DFT results

When Co1 Fe3 Rh12 (P4/mmm) is calculated with DFT-r2SCAN, the energy above the convex hull is 24 meV per atom, the cohesive energy per atom is 5.32 eV atom⁻¹, the Fermi-level density of states is 0.79 per eV per atom, the Sommerfeld parameter γ from the bare DOS at EF is 29.8 mJ/(mol K²) and the calculated density is 11.3 g/cm3.